First-principles data

According to HSE06, orthorhombic gadolinium orthoaluminate (remark: other calculations of this phase find no net moment) has a net moment of 7.0 μB/formula unit.

At the r²SCAN level, lanthanum aluminum thorium oxide (La7Al8ThO24) (R32) shows a net moment of 0.00 μB/formula unit.

According to PBE, Zr2RuH (I4/mcm) has a net moment of 0.00 μB/formula unit.

At the r2SCAN+rVV10 level, KNbTe2 (P-6m2) shows a net moment of 0.00 μB/formula unit.

According to r²SCAN, ZrNb2Pb intermetallic (P42/mmc) has a net moment of 0.00 μB/formula unit.

At the r²SCAN level, UIr3 intermetallic (Pm-3m) (remark: the magnetic order is undecided) shows a net moment of 0.5 μB/formula unit.

At the r2SCAN+rVV10 level, Rb6NaO2I (Fm-3m) shows a net moment of 0.00 μB/formula unit.

According to r²SCAN, scandium platinum germanide (Sc4Pt7Ge6) (Im-3m) has a net moment of 0.00 μB/formula unit.

At the r²SCAN level, MgMn7S4Se4 (P3m1) (remark: not the ground state) shows a net moment of 35.00 μB/formula unit.

At the r²SCAN level, CeCu2SiGe (I4mm) (remark: another spin order may be lower) shows a net moment of 0.57 μB/formula unit.

According to rMS-RPBEl, triiron nitride (P6322) has a net moment of 6.64 μB/formula unit.

At the r2SCAN+rVV10 level, (NH4)2Cu(PO3F)2·2H2O (C2/m) shows a net moment of 0.00 μB/formula unit.